DFT results

HfSiC₂ in P3m1 by DFT (PBEsol) → conventional cell volume 207.4 Å³, number of formula units Z 4
TiSi₂O₆ in C2 by MACE-MPA-0 (machine-learned potential) → unit cell volume (Z = 2) 274.1 Å³
BaGe2O4 in Cmmm by r2SCAN meta-GGA → unit cell volume 224.1 Å³, number of atoms in the cell 14
RbSiTe₂ in I4/mcm by PET-OMat-S (machine-learned potential) → unit cell volume (16 atoms) 566.4 Å³
Ag₂PbSiSe₄ in I222 by r2SCAN+rVV10 → volume of the conventional unit cell (16 atoms) 389.3 Å³
Mg₂ScSn intermetallic in P4/mmm by DFT-LDA → conventional cell volume 81.46 Å³, number of atoms in the cell 4
Ta3C2N in R-3m by r2SCAN meta-GGA → unit cell volume (hexagonal axes, 18 atoms) 196.6 Å³
In4GaAlN6 in Cm by r2SCAN meta-GGA → cell volume 332.3 Å³, number of atoms in the cell 24
ordered AlSb₀.₂₅As₀.₇₅ in P2₁ by GFN1-xTB (tight binding) → unit-cell volume (16 atoms) 319.1 Å³
ordered K₀.₅Na₀.₅Ta₀.₅Nb₀.₅O₃ in Pmmm by SevenNet-l3i5 (machine-learned potential) → cell volume 129.9 Å³, number of atoms in the cell 10, volume per atom 12.99 Å³
Zr₃NiPt₂ZnAl₂ in Amm2 by r2SCAN meta-GGA → cell volume (18 atoms) 305.8 Å³, volume per atom 16.99 Å³
CrPSeS₃ in C2/m by r2SCAN+rVV10 → unit cell volume 501.6 Å³, number of atoms in the cell 24
ScCo₃Al₂ intermetallic in P-3m1 by r2SCAN meta-GGA → volume of the unit cell (Z = 2) 150.8 Å³
strontium indium iodide (SrInI₃) in Cmcm by r2SCAN+rVV10 → cell volume (Z = 4) 837.8 Å³, volume per atom 41.89 Å³
BaSr3Zr2O8 in Amm2 by SevenNet-0 (machine-learned potential) → unit cell volume 458.2 Å³, number of formula units Z 2
LiRhGa2 in Fm-3m by DFT (PBEsol) → volume of the unit cell 215.0 Å³, number of atoms in the cell 16
B1 TaC by r2SCAN meta-GGA → cell volume V (Z = 4) 89.02 Å³
Li₄Sn intermetallic in Fm-3m by r2SCAN meta-GGA → volume of the conventional unit cell 1427 Å³, number of atoms in the cell 60
SrTaP2O8 in C2/m by PET-OMat-S (machine-learned potential) → conventional cell volume (24 atoms) 339.1 Å³
CaAlLaGa intermetallic in F-43m by DFT (PBEsol) → unit cell volume 403.3 Å³, number of formula units Z 4
Mn6O in P-31m by TM → unit cell volume 70.03 Å³, number of formula units Z 1
TaMoCo₅Pt intermetallic in P1 by r2SCAN meta-GGA (remark: doubtful) → volume of the conventional unit cell 297.4 Å³, number of formula units Z 3
beryllium cadmium sulfide (BeCd₂S₃) in Cmc2₁ by PET-MAD-S 1.6 (machine-learned potential) → volume of the unit cell (24 atoms) 501.8 Å³
BiSe in P63/mmc by PBE+D3(BJ) → unit cell volume (4 atoms) 107.1 Å³